compound & space group & system & method & result \\
\hline
In4GeS3 & I4/mmm & (100) surface, ending in In4GeS3 over In4GeS3 & r2SCAN meta-GGA & outer atoms move out from slab middle (Ge) 0.16 Å; outer atoms move out from slab middle (S) 0.05 Å \\
Cr2Ta5 & R-3m & biaxial ε∥ = -0.75%, (0001) plane & optPBE-vdW & volume 16.3 Å³ per atom \\
MgBaAsF & P4/nmm & C atom occupying an As lattice site (C_As) & r²SCAN with HSE06 band edges & emission width at 300 K (hole capture at charge -1) 0.37 eV \\
InBi2O6 & P42/mnm & - & r2SCAN meta-GGA & width of the clear window above the lowest plasmon 1.18 eV; width of the hyperbolic range of photon energy 0.00 eV; chroma C* 11; lightness L* 46; redness a* -7; yellowness b* -9 \\